DFT results

Hf₂ZrPt₂Se₁₀ in #8 was studied in rev-vdW-DF2, where its unit-cell volume equals 720.5 Å³, its number of formula units Z equals 2 and its volume per atom equals 24.02 Å³. chalcopyrite BeSnAs₂ was studied in GGA-PBEsol, where its unit-cell volume (16 atoms) equals 351.5 Å³. TaNb₂Sn in #129 was studied in r²SCAN, where its unit-cell volume (Z = 2) equals 152.6 Å³. Ba₂Pd₄Sb₂S in #164 was studied in GGA-PBEsol, where its unit-cell volume (9 atoms) equals 212.9 Å³ and its volume per atom equals 23.66 Å³. LiCl·6H₂O in #5 was studied in r²SCAN, where its unit-cell volume (40 atoms) equals 310.4 Å³. Ru₂CuZn in #99 was studied in r2SCAN+rVV10, where its unit-cell volume equals 51.57 Å³, its number of formula units Z equals 1 and its volume per atom equals 12.89 Å³. Sn4S6TeSe in Pm was studied in PBEsol+D3(BJ), where its unit-cell volume equals 271.7 Å³ and its number of formula units Z equals 1. CsCl-type RhIn in Pm-3m was studied in r²SCAN, where its unit-cell volume equals 33.06 Å³ and its number of formula units Z equals 1. ZrSSe in #8 was studied in rev-vdW-DF2, where its unit-cell volume equals 429.7 Å³, its number of formula units Z equals 6 and its volume per atom equals 23.87 Å³. Within HSE06, paraelectric BaAl₂O₄ is found to have a unit-cell volume (Z = 2) of 208.9 Å³ and a volume per atom of 14.92 Å³. α-In₂Se₃ in #186 was studied in r2SCANh, where its unit-cell volume equals 281.9 Å³, its number of formula units Z equals 2 and its volume per atom equals 28.19 Å³. ZrTi₃Si₄ in #6 was studied in r²SCAN, where its unit-cell volume equals 124.2 Å³ and its number of atoms in the cell equals 8.